Calculated properties

C6 Cr1 Si4 Zr1 [#25], under uniaxial strain of -1% in the [001] direction
functional: PBEsol+DMFT
electronic specific heat coefficient: 13.57 mJ/(mol K²)

In3 Mg1 Sc5 [#193]
functional: r2SCAN meta-GGA
energy above the hull (EAH): 0.0 meV atom⁻¹
cohesive energy: 3.69 eV per atom
total density of states (TDOS) at EF: 0.49 per eV per atom
Sommerfeld constant without mass enhancement: 10.44 mJ/(mol K²)
density ρ: 4.81 g/cm^3

As4 Fe1 La2 Pt3 [#115]
functional: r2SCAN meta-GGA
energy above the hull (EAH): 122 meV atom⁻¹
cohesive energy: 5.05 eV per atom
total density of states (TDOS) at EF: 0.46 per eV per atom
Sommerfeld constant without mass enhancement: 10.9 mJ/(mol K²)
density ρ: 10.37 g/cm^3
spin-orbit-corrected formation energy per atom: -0.929 eV per atom

Ga1 N2 Sc1 [#33]
functional: r2SCAN, harmonic
vibrational contribution to the entropy at 298 K using the r²SCAN functional: 68.0 J/(mol K)
highest q = 0 phonon frequency from the analytic part of the r2SCAN dynamical matrix: 676 cm-1
r2SCAN imaginary soft-mode frequency (most negative value, 0 if none): 0 cm-1
lowest zone-center optical phonon frequency from r2SCAN (imaginary modes shown as negative): 131 cm-1
phonon DOS centroid (r2SCAN): 392 cm-1
zero-point energy (r2SCAN): 72.9 meV atom⁻¹

Ba1 Co2 Si1 [#194], (0001) in-plane biaxial strain of -1.2%
functional: PBEsol+DMFT
electronic specific heat coefficient: 16.680 mJ/(mol K²)

L12 PtNi₃, (311) surface plane, 5.4 Å slab
functional: PBEsol+DMFT
electronic specific heat coefficient: 104.76 mJ/(mol K²)

Ca5Ga2Al [I4/mcm]
functional: r2SCAN meta-GGA
energy above the hull (EAH): 14 meV atom⁻¹
cohesive energy: 2.83 eV per atom
total density of states (TDOS) at EF: 0.54 per eV per atom
Sommerfeld constant without mass enhancement: 10.24 mJ/(mol K²)
density ρ: 2.55 g/cm^3

gallium(III) antimonide (GaSb), at 2 GPa
functional: DFT (PBEsol)
average linear CTE at 300 K: 4.554 ppm/K
average Grüneisen parameter at 300 K: 0.589
heat capacity at constant pressure (300 K): 47.48 J/(mol K)
absolute entropy at 298.15 K: 76.32 J/(mol K)
lab value: GaSb (F-43m) at ambient pressure: Grüneisen parameter 0.75 (high-temperature value, thermal expansion), heat capacity 48.5 J/(mol K) (298.15 K), standard entropy 77.36 J/(mol K) (298 K); GaSb (cubic, F-43m) at ambient pressure: linear thermal expansion coefficient 6.1 10⁻⁶/K (single crystal, 300 K)

CaPdN [P4/mmm]
functional: PBEsol+DMFT
electronic specific heat coefficient: 4.086 mJ/(mol K²)

C3 N1 Sc8 [#166]
functional: r2SCAN, harmonic
first phonon band gap edge ratio from r2SCAN (upper/lower, 1 when there is no gap): 1.05
zero-point energy (r2SCAN): 56.9 meV atom⁻¹
vibrational contribution to the entropy at 298 K using the r²SCAN functional: 241 J/(mol K)

a-Sb₃₉Te₁₄Se₂₈S₁₉ (at.%)
functional: r2SCAN+rVV10
remark: a learned potential made the glass
phonon entropy Sph (T = 300 K): 5.29 k_B per atom
zero-point energy: 23.6 meV atom⁻¹

C3 Cr2 Si3 V4 [#15]
functional: r2SCAN meta-GGA
energy above the hull (EAH): 80 meV atom⁻¹
cohesive energy: 5.63 eV per atom
total density of states (TDOS) at EF: 0.54 per eV per atom
Sommerfeld constant without mass enhancement: 15.4 mJ/(mol K²)
density ρ: 5.40 g/cm^3